Calculated properties

1. In7PAs6 [R3m]: SevenNet-0+D3(BJ) (machine-learned potential) cell volume (hexagonal axes) 1174 Å³, number of atoms in the cell 42
2. BeMgGe2P4 [I-4, No. 82]: PBEsol conventional cell volume (16 atoms) 312.5 Å³
3. MnBC [P-6m2, No. 187]: SevenNet-l3i5 (machine-learned potential) (remark: doubtful: it relaxed to a cell whose proportions differ from the given one's by over 8%) cell volume 23.16 Å³, number of atoms in the cell 3, volume per atom 7.720 Å³
4. Cs2GeP2O7 [Pba2, No. 32]: r²SCAN cell volume (24 atoms) 429.4 Å³
5. WCrCa2O6 [C2/m, No. 12]: r²SCAN unit cell volume 226.4 Å³, number of formula units Z 2
6. CoVGe [Pnma, No. 62]: PBEsol volume of the conventional unit cell (12 atoms) 149.3 Å³
7. Pd3Ag3O8 [R-3m, No. 166]: r²SCAN conventional cell volume (hexagonal axes, 42 atoms) 573.3 Å³
8. TaTe4I [P-1, No. 2]: r2SCAN+rVV10 conventional cell volume 392.0 Å³, number of atoms in the cell 12